DFT results

monoclinic V2SnO6 in Cm, No. 8 | DFT-PBEsol (remark: another spin order may be lower) | total spin moment per formula unit 2.00 μB
tetragonal NdIrSi3 in I4mm, No. 107 | PBEsol+U (remark: other calculations of this phase find no net moment) | total magnetic moment 3.05 μB per formula unit
cubic MoTlCl6 in Fm-3m, No. 225 | WC (remark: another spin order may be lower) | magnetic moment per formula unit 1.00 μB
orthorhombic Fe4Os in Fmmm, No. 69 | DFT-r2SCAN | magnetic moment 0.00 μB per formula unit
cubic CoGa4 in Im-3m, No. 229 | DFT-r2SCAN | magnetic moment per formula unit 1.05 μB
orthorhombic TbCuZn2 in Cmcm, No. 63 | DFT-r2SCAN (remark: 4f moments left out) | total magnetic moment per formula unit 0.00 Bohr magnetons
monoclinic Li10PbSi2O10 in C2/m, No. 12 | DFT-r2SCAN | net moment per formula unit 0.00 μB
tetragonal PtTe in P4/nmm, No. 129 | r²SCAN+rVV10 | total spin moment per formula unit 0.00 μB